Simulation summary

NaCl-type LaTe by DFT (PBEsol) → unit cell volume (Z = 4) 261.0 Å³
NiAg2Cu3 (P2/m, #10) by r2SCAN+rVV10 → unit cell volume 78.10 Å³, number of formula units Z 1
AlPS4 (I222) by DFT (LDA) (remark: doubtful: it relaxed to a cell whose proportions differ from the given one's by over 8%) → unit cell volume 271.2 Å³, number of formula units Z 2, volume per atom 22.60 Å³
Bi3SbTe4I4 (P3m1, #156) by r2SCAN+D3(BJ) → unit cell volume (12 atoms) 456.4 Å³
Ta5Ni (P63/mmc) by DFT (PBEsol) → unit cell volume (12 atoms) 203.0 Å³, volume per atom 16.92 Å³
La4IrCd6Sn6 (Im-3m) by DFT (r2SCAN) → unit cell volume (Z = 2) 855.8 Å³
Pd5Ga3 (Pbam, #55) by DFT (r2SCAN) → unit cell volume 233.0 Å³, number of atoms in the cell 16
WZ InP by PET-OMat-S (machine-learned potential) → unit cell volume 105.8 Å³, number of formula units Z 2
Li3AgLu4Se8 (P-3m1) by DFT (r2SCAN) → unit cell volume 361.8 Å³, number of formula units Z 1, volume per atom 22.61 Å³
Ni2O(SO4)2·9H2O (P1, #1) by HSE06+D3 → unit cell volume (Z = 1) 340.8 Å³
TaO2 (R-3m, #166) by r2SCAN+rVV10 → unit cell volume (hexagonal axes, 9 atoms) 109.0 Å³
Ti2Ta5Hf (I4/mmm, #139) by TM → unit cell volume (16 atoms) 288.0 Å³